Q: What does r2SCAN+rVV10 give for monoclinic In$_3$SnI$_5$ [P2$_1$/c]?
A: The NN Sn–I separation is 3.04 Å, the NN In–I separation is 3.33 Å and the first-neighbor distance r(In–In) is 3.40 Å.

Task: estimate the r2SCAN+rVV10 result for amorphous C71Si29 at 2.052 g/cm³ (remark: a learned potential made the glass).
Answer: κ$_{min}$ (Cahill-Pohl, 300 K) 1.4 W/(m K), high-T Cahill-Watson-Pohl minimum thermal conductivity 2.0 W/(m K), compressional wave velocity 9.16 km s⁻¹ and S-wave velocity 5.40 km s⁻¹

Task: estimate the DFT (r2SCAN) result for orthorhombic Co$_2$Ir [Immm].
Answer: unscreened Drude ħω_p 6.48 eV, smallest principal value of unscreened ħω_p 6.05 eV, ħω of the lowest plasmon 20.40 eV, localized surface plasmon resonance quality factor −ε$_1$/ε$_2$ at 633 nm 0.30, α$_s$ (opaque sample) 31 % and daylight transmission at 10 nm thickness 16 %

Task: estimate the DFT (r2SCAN) result for tetragonal Sc$_2$CuAu$_3$ [P4mm].
Answer: N(E$_F$) including spin-orbit coupling 0.31 per eV per atom

Q: What does hybrid DFT (HSE06) give for C on P's site in GaAl2P3 [Cc] (site 4a at 0.38 0.25 0.63)?
A: The (0/-1) acceptor level above the valence band is 0.08 eV and the (0/-1) acceptor level below the conduction band is 2.21 eV.

Task: estimate the r2SCAN with HSE06's shift result for non-crystalline Ge$_{39}$S$_{21}$Sb$_{25}$Se$_{15}$ (remark: a learned potential made the glass).
Answer: refractive index n at λ = 1550 nm 4.147

Task: estimate the DFT (r2SCAN) result for cubic W$_2$VMo [Fm$\bar{3}$m].
Answer: lowest ω$_{opt}$(Γ) (< 0 if imaginary) 169.8 cm^-1

Q: What does DFT (r2SCAN) give for triclinic CuMnO$_2$ [P$\bar{1}$] (+1% uniaxial deformation along [100], cell otherwise fixed)?
A: The mean nearest-neighbor separation is 1.858 Å, the smallest first-neighbour distance of copper is 1.834 Å and the longest center-to-vertex distance in the Cu coordination polyhedron is 1.834 Å.